Simulation summary

| crystal | space group | theory | bulk-to-shear modulus ratio | longitudinal speed of sound [km/s] | vt [km/s] | mean sound speed [km/s] | Debye characteristic temperature [K] | minimum lattice thermal conductivity κ_min [W/(m K)] |
|---|---|---|---|---|---|---|---|---|
| AuPd2AgF8 | P-1, no. 2 | r2SCAN+rVV10 | 3.26 | 3.48 | 1.63 | 1.83 | 227 | 0.65 |